First-principles data

[DFT (r2SCAN)] Ti2AuAl3 (P6_3/mmc): Ti 3d PDOS at E_F (states/eV/Ti atom) = 1.36, Au 5d PDOS at E_F (states/eV/Au atom) = 0.090, Al 3p PDOS at E_F (states/eV/Al atom) = 0.15
[DFT (r2SCAN)] Pt2SnSe3 (P-3m1): Pt 5d PDOS at E_F (states/eV/Pt atom) = 0.41, Sn 5s PDOS at E_F (states/eV/Sn atom) = 0.038, Sn 5p PDOS at E_F (states/eV/Sn atom) = 0.83, Se 4p PDOS at E_F (states/eV/Se atom) = 0.31
[DFT (r2SCAN)] YBiRuO6 (P-31c): Y 4d PDOS at E_F (states/eV/Y atom) = 0.023, Bi 6s PDOS at E_F (states/eV/Bi atom) = 0.096, Bi 6p PDOS at E_F (states/eV/Bi atom) = 0.011, Ru 4d PDOS at E_F (states/eV/Ru atom) = 0.59, O 2p PDOS at E_F (states/eV/O atom) = 0.21
[DFT (r2SCAN)] Mg5Al9 (R-3m): Al 3p PDOS at E_F (states/eV/Al atom) = 0.32
[DFT (r2SCAN)] Li2SrCu2As2 (R-3m): Sr 4d PDOS at E_F (states/eV/Sr atom) = 0.26, Cu 3d PDOS at E_F (states/eV/Cu atom) = 0.037, As 4s PDOS at E_F (states/eV/As atom) = 0.002, As 4p PDOS at E_F (states/eV/As atom) = 0.089
[r2SCAN+rVV10] FeTaSe2 (P2_1/c): Fe 3d PDOS at E_F (states/eV/Fe atom) = 0.12, Ta 5d PDOS at E_F (states/eV/Ta atom) = 0.37, Se 4p PDOS at E_F (states/eV/Se atom) = 0.045
[r2SCAN+rVV10] SrGeP (P4/nmm): Sr 4d PDOS at E_F (states/eV/Sr atom) = 0.14, Ge 4s PDOS at E_F (states/eV/Ge atom) = 0.049, Ge 4p PDOS at E_F (states/eV/Ge atom) = 0.38, P 3p PDOS at E_F (states/eV/P atom) = 0.31
[DFT (r2SCAN)] Rh5IrAl6 (Cmmm): Rh 4d PDOS at E_F (states/eV/Rh atom) = 0.38, Ir 5d PDOS at E_F (states/eV/Ir atom) = 0.26, Al 3p PDOS at E_F (states/eV/Al atom) = 0.14